First-principles data

Task: estimate the optB86b-vdW result for InYNa₂O₄ in P2/m (remark: doubtful).
Answer: reciprocal of the direction-averaged inverse hole effective mass 1.831 m0

Task: estimate the vdW-DF-cx result for Sn₂MgSrO₆ in R3.
Answer: reciprocal of the direction-averaged inverse hole effective mass 3.003 m0

Task: estimate the mBEEF result for Na₂MgSiSe₄ in I4̄2m.
Answer: reciprocal of the direction-averaged inverse hole effective mass 1.265 m0

Q: What does r²SCAN give for WInScO₆ in P3̄1c (remark: doubtful)?
A: The reciprocal of the direction-averaged inverse hole effective mass is 2.048 m0.

Q: What does r²SCAN give for Nb₂PbO₆ in C2/m (remark: doubtful)?
A: The reciprocal of the direction-averaged inverse hole effective mass is 0.743 m0.

Q: What does PBEsol give for SnAg₂CaSe₄ in I4̄2m (at the lattice parameters of CaAg₂SnS₄) (remark: doubtful)?
A: The reciprocal of the direction-averaged inverse hole effective mass is 0.507 m0.

Task: estimate the PBEsol result for ordered Mg₀.₅Hg₀.₅Te in Pmn2₁ (uniaxial strain ε = -1.5% along [010]) (remark: doubtful).
Answer: reciprocal of the direction-averaged inverse hole effective mass 0.389 m0

Task: estimate the r²SCAN result for ordered Cd₀.₆Hg₀.₄Te in Imm2.
Answer: reciprocal of the direction-averaged inverse hole effective mass 0.113 m0, G_Hill 13.99 GPa, E_VRH 37.62 GPa, Poisson's ratio (Voigt–Reuss–Hill average) 0.345 and isotropic aggregate V_P 3.024 km/s

Q: What does optB88-vdW give for NaSbSe2 in C2/m (remark: doubtful)?
A: The reciprocal of the direction-averaged inverse hole effective mass is 0.953 m0.

Q: What does r²SCAN+rVV10 give for MgLaAsO in P4/nmm (remark: doubtful)?
A: The reciprocal of the direction-averaged inverse hole effective mass is 0.485 m0.

Q: What does PBEsol+D3(BJ) give for MgCaSr₂O₄ in I4̄m2 (remark: doubtful)?
A: The reciprocal of the direction-averaged inverse hole effective mass is 1.250 m0.

Q: What does optB88-vdW give for PdS2Br6 in P-1 (at 2 GPa) (remark: doubtful)?
A: The reciprocal of the direction-averaged inverse hole effective mass is 0.834 m0.

Task: estimate the r²SCAN result for Ga₄SnS₇ in Pc ((001) plane strained biaxially by +2%, remaining dimensions unchanged).
Answer: reciprocal of the direction-averaged inverse hole effective mass 1.775 m0, strain energy 4.464 meV/atom and average of the two in-plane principal stresses (tension taken as positive) 1.666 GPa

Task: estimate the LDA result for Al₄InP₄Sb in R3m (remark: doubtful: the gap is so narrow that the bands may be inverted).
Answer: reciprocal of the direction-averaged inverse hole effective mass 0.276 m0

Task: estimate the LAK result for AlGa₂B₂N₅ in R3m (6 GPa).
Answer: reciprocal of the direction-averaged inverse hole effective mass 0.731 m0

Q: What does rVV10 give for C6Cl6 in P21/c (remark: doubtful)?
A: The reciprocal of the direction-averaged inverse hole effective mass is 1.790 m0.

Q: What does WC give for Ga2ScAlO6 in C2/m (on the lattice of Lu2ScAlO6)?
A: The reciprocal of the direction-averaged inverse hole effective mass is 0.811 m0.

Task: estimate the LDA result for TiZn₆O₈ in Fm3̄m.
Answer: reciprocal of the direction-averaged inverse hole effective mass 0.840 m0

Task: estimate the r²SCAN result for CdCsBrCl₂ in P4/mmm.
Answer: reciprocal of the direction-averaged inverse hole effective mass 0.565 m0

Task: estimate the r²SCAN result for beta-quartz-type AlPO₄ ((0001) plane strained biaxially by +2%, remaining dimensions unchanged) (remark: doubtful).
Answer: reciprocal of the direction-averaged inverse hole effective mass 2.917 m0

Q: What does PBEsol give for SrGeS₂ in P4/mmm?
A: The reciprocal of the direction-averaged inverse hole effective mass is 0.102 m0, the G_Hill is 34.34 GPa, the E_VRH is 86.88 GPa, the elastic stiffness constant C11 is 110.4 GPa and the elastic stiffness constant C12 is 54.23 GPa.

Q: What does r²SCAN give for SnZn₂GeN₄ in Pmn2₁ ((010) plane strained biaxially by +2.25%, remaining dimensions unchanged)?
A: The reciprocal of the direction-averaged inverse hole effective mass is 0.322 m0, the strain energy is 14.63 meV/atom and the average of the two in-plane principal stresses (tension taken as positive) is 8.274 GPa.

Q: What does PBEsol give for RbKNaSb in P-6m2?
A: The reciprocal of the direction-averaged inverse hole effective mass is 0.691 m0.

Task: estimate the optB88-vdW result for Sr₂Ge₄Te₅S in C2/m.
Answer: reciprocal of the direction-averaged inverse hole effective mass 0.186 m0

Task: estimate the r²SCAN+rVV10 result for YSc2In3N6 in P3m1.
Answer: reciprocal of the direction-averaged inverse hole effective mass 0.428 m0

Q: What does r²SCAN give for HgPb2ICl3 in Cm?
A: The reciprocal of the direction-averaged inverse hole effective mass is 0.716 m0 and the maximum phonon frequency at Γ (simulation cell) is 181.8 cm⁻¹.

Q: What does AM05 give for Zn₂Hg₂CdTe₅ in C2?
A: The reciprocal of the direction-averaged inverse hole effective mass is 0.097 m0.

Q: What does LDA give for GaNaS₂ in P3̄m1?
A: The reciprocal of the direction-averaged inverse hole effective mass is 0.560 m0.

Q: What does optB86b-vdW give for Zn₅CdS₅Se in P3m1?
A: The reciprocal of the direction-averaged inverse hole effective mass is 0.408 m0.

Task: estimate the PBEsol result for Al₂YLaO₆ in Imm2 (uniaxial strain ε = +1.6% along [100]).
Answer: reciprocal of the direction-averaged inverse hole effective mass 1.650 m0, strain energy 2.549 meV/atom and uniaxial stress (tension positive) 5.079 GPa

Task: estimate the r²SCAN result for MgCu₂Sr₂O₂S₂ in I4/mmm (remark: doubtful).
Answer: reciprocal of the direction-averaged inverse hole effective mass 0.909 m0

Task: estimate the mBJ result for BaSr2Ti3O9 in P-3m1 (+2.4% uniaxial strain along [11-20], other dimensions held) (remark: doubtful: the result may have an error that comes from the set-up or the analysis).
Answer: reciprocal of the direction-averaged inverse hole effective mass 1.450 m0